ZrMo3Te6I2 (P6_3/mmc, #194)
functional: r2SCAN+rVV10
unit cell volume (24 atoms): 650.9 Å³

Ni2O3 (R-3, #148)
functional: r2SCAN
cell volume (hexagonal axes, Z = 6): 268.2 Å³

ordered Hf0.5Zr0.5O2 (P2_12_12_1, #19)
functional: SevenNet-l3i5 (machine-learned potential)
conventional cell volume (24 atoms): 287.3 Å³
volume per atom: 11.97 Å³

m-HfO2
functional: PET-OMat-S (machine-learned potential)
unit cell volume: 140.1 Å³
number of formula units Z: 4

Ti4C3Pb (R-3m, #166)
functional: PET-OMAD-S (machine-learned potential)
volume of the conventional unit cell (hexagonal axes): 302.2 Å³
number of formula units Z: 3

CdTi2GeO6 (R3)
functional: PBE
volume of the conventional unit cell (hexagonal axes, 30 atoms): 377.6 Å³
volume per atom: 12.59 Å³

CoPdAg2In (P3m1, #156)
functional: mBEEF
cell volume: 91.23 Å³
number of formula units Z: 1

Pd7Pb (Fm-3m, #225)
functional: r2SCAN+rVV10
cell volume: 501.7 Å³
number of formula units Z: 4

MgIn2Se4 (C2/m)
functional: r2SCAN
unit cell volume (42 atoms): 1181 Å³

WMo6 (Fmmm)
functional: EAM (force field)
unit cell volume: 439.2 Å³
number of formula units Z: 4
volume per atom: 15.69 Å³

ScMn2Pd5 (I4/mmm)
functional: r2SCAN
cell volume: 244.3 Å³
number of atoms in the cell: 16

Ti2MnCu (P4/nmm, #129)
functional: r2SCAN
unit cell volume: 109.3 Å³
number of atoms in the cell: 8

Cu4Be (C2/m, #12)
functional: r2SCAN
unit cell volume (20 atoms): 214.6 Å³

MgHg2S3 (Pmn2_1, #31)
functional: PET-OMAD-S (machine-learned potential)
volume of the unit cell: 291.6 Å³
number of formula units Z: 2

HfSnO4 (R-3m, #166)
functional: r2SCAN
cell volume V (hexagonal axes, 18 atoms): 194.2 Å³
volume per atom: 10.79 Å³

Sc2SiSe (R-3m, #166)
functional: PET-OMat-S (machine-learned potential)
volume of the unit cell (hexagonal axes): 248.0 Å³
number of atoms in the cell: 12